First-principles data

When Ni<sub>2</sub>N (nickel nitride) (P4/mmm, #123) is calculated with r2SCAN, the formation enthalpy is 0.09 eV atom⁻¹. We ran Boltzmann equation in r²SCAN on Ba<sub>3</sub>V<sub>4</sub>O<sub>13</sub> (barium vanadium oxide) (C2/c, #15) and found that its average relative linewidth ⟨Γ/ω⟩ at room temperature from the r2SCAN phonon Boltzmann equation is 11.53 %. We ran r2SCAN on Y<sub>2</sub>Mo<sub>4</sub>Cu<sub>3</sub>C<sub>3</sub> (yttrium molybdenum copper carbide) (C2/c, #15) and found that its per-atom electron population of the occupied Y(4d) states is 2.2, its mean energy of the filled yttrium 4d states measured from the Fermi level is -2.78 eV, its per-atom electron population of the occupied Mo(4d) states is 5.1, its mean energy of the filled molybdenum 4d states measured from the Fermi level is -3.12 eV, its per-atom electron population of the occupied Cu(3d) states is 9.7 and its mean energy of the filled copper 3d states measured from the Fermi level is -2.95 eV. We ran r²SCAN+rVV10 with HSE06 band edges on a missing Se atom (VSe) in Hg<sub>3</sub>Se<sub>2</sub>Cl<sub>2</sub> (I2<sub>1</sub>3, #199) (remark: further charges may be stable) and found that its (2+/0) defect level above the top of the valence band is 1.52 eV, its (2+/0) defect level below the bottom of the conduction band is 1.37 eV, its (0/2−) defect level above the top of the valence band is 2.50 eV and its (0/2−) defect level below the bottom of the conduction band is 0.38 eV. We ran r²SCAN+rVV10 on C<sub>18</sub>H<sub>14</sub>Cl<sub>4</sub>N<sub>2</sub>O<sub>6</sub> (P-1, #2) and found that its electron band mass is 45.00 m_0. We ran r2SCAN on the Y-Mg-Au compound YMgAu<sub>4</sub> (C2/m, #12) and found that its compression modulus is 103 GPa. We ran r²SCAN shifted to the HSE06 gap on Cd<sub>3</sub>Zn<sub>3</sub>(BO<sub>3</sub>)<sub>4</sub> (R3, #146) and found that its refractive index at 589 nm (E ⊥ c) is 1.82 and its refractive index at 589 nm for light polarized along c is 1.72. When negative charge carriers (e⁻) in Cs<sub>2</sub>HfF<sub>6</sub> (cesium hafnium fluoride) (P-3m1, #164) is calculated with r²SCAN + SOC, the peak thermoelectric power factor per relaxation time at room temperature for a thermopower magnitude of 100 μV/K or more is 3.1 ×10¹⁰ W/(m K² s). We ran r²SCAN+rVV10 on glassy SnGeSe (atomic ratio Sn:Ge:Se = 5:19:76) (remark: a learned potential made the glass) and found that its high-frequency relative permittivity (ε<sub>∞</sub>) is 6.29 and its static dielectric constant (electronic + ionic) is 8.36. We ran r²SCAN shifted to the HSE06 gap on K<sub>3</sub>Rh<sub>2</sub>IrSe<sub>6</sub> (potassium rhodium iridium selenide) (C2/m, #12) and found that its n<sub>∞</sub> is 3.02, its optical permittivity ε<sub>opt</sub> is 9.10, its RI at 589 nm is 3.91, its long-wavelength birefringence is 0.632, its double refraction for 589 nm light is 1.127 and its direct absorption edge (α = 1 μm⁻¹) is 1.98 eV. When BaPdSiGe2 (No. 107) ((100) in-plane biaxial strain of +2%) is calculated with MS0, the average volume per atom is 21.2 Å3/atom. When Nb<sub>2</sub>VC<sub>2</sub> (niobium vanadium carbide) (C2/m, #12) is calculated with r2SCAN, the absorption cross section per unit volume of a small sphere in water from 400 to 700 nm is 13 μm²/μm³ and the absorption cross section per unit volume of a small sphere in water from 700 to 1350 nm is 5.1 μm²/μm³. We ran r²SCAN+rVV10 on C<sub>21</sub>H<sub>15</sub>BrN<sub>2</sub>S (P-1, #2) and found that its electron density-of-states effective mass is 10 m_0, its effective DOS N<sub>c</sub> (T = 300 K) is 7.9e+20 cm⁻³, its ΔE to next CB is 0.06 eV, its effective hole mass is 4.9 m_0, its hole DOS effective mass is 4.7 m_0 and its effective DOS N<sub>v</sub> (T = 300 K) is 2.5e+20 cm⁻³. When LiSr<sub>3</sub>IrO<sub>6</sub> (lithium strontium iridium oxide) (C2/c, #15) is calculated with r2SCAN, the average volume per atom is 13.6 Å3/atom. When the Mg-Pd-Ga compound Mg<sub>3</sub>Pd<sub>4</sub>Ga<sub>2</sub> (P-3m1, #164) is calculated with r2SCAN, the CIELAB lightness L* is 79, the a* value is 4, the CIELAB b* is 26 and the C* value in CIELAB color space is 26. We ran HSE06 on F on O's site next to a vacancy of Ti in rutile TiO2 (P42/mnm) (remark: sensitive to the host's soft mode; the host may rearrange around F_O–v_Ti(0); F_O–v_Ti can rearrange into a lower defect; the host may rearrange around v_Ti(0)) and found that its E<sub>bind</sub> (neutral defects, energy cost of separating the pair) is 2.08 eV. When BN (Fmm2) (at 1 GPa) is calculated with rev-vdW-DF2, the lowest q = 0 optical phonon frequency ν<sub>opt</sub> (minus sign if imaginary) is 739.1 cm^-1. We ran G0W0 with spin-orbit coupling on CuAu-I ordered InGaAs<sub>2</sub> and found that its calculated E<sub>g</sub> is 0.60 eV. Experiment gives Ga0.5In0.5As (alloy) a band gap of 0.8 eV (polycrystal, 100 K, direct, n = 5e16 to 2.5e18 cm-3, photoconductivity). We ran revPBE0 on Ba<sub>4</sub>Sr<sub>4</sub>Cu<sub>3</sub>AgSb<sub>4</sub> (P-43m, #215) and found that its calculated E<sub>g</sub> is 1.07 eV. We ran PBEsol on PbGeGa<sub>2</sub>F<sub>10</sub> (C2, #5) (remark: doubtful) and found that its hole eff. mass (directional harmonic avg.) is 5.221 m_0. We ran r2SCAN on BaGeO3 (P212121) and found that its c<sub>V</sub>(298 K) is 0.377 J/g·K. When Cs<sub>2</sub>PbBr<sub>4</sub> (cesium lead bromide) (C2/m, #12) (+2% biaxial strain in (010), no Poisson relaxation) is calculated with HSE06, the calculated E<sub>g</sub> is 3.77 eV. We ran HSE06 on SrYCuSeS<sub>2</sub> (Cmcm, #63) and found that its optical permittivity ε<sub>opt</sub> is 5.67, its optical refractive index is 2.38, its n<sub>max</sub> − n<sub>min</sub> is 0.169, its sub-gap reflectivity R is 0.167 and its electronic polarizability volume is 20.2 Å³ per formula unit. When Sc<sub>5</sub>TiN<sub>6</sub> (scandium titanium nitride) (C2/m, #12) is calculated with r2SCAN, the mass density is 4.50 g/cm3, the energy relative to competing phases is -3 meV atom⁻¹, the cohesive energy (E<sub>coh</sub>) is 6.61 eV atom⁻¹ and the N(E<sub>F</sub>) is 0.14 per eV per atom.